Computed values

- monoclinic HfO2, interstitial palladium atom (Pd_i), in the growth regime where the defect forms most readily: r²SCAN with HSE06 band edges formation energy E_f of the defect with charge -2 for a Fermi level at the top of the valence band 14.01 eV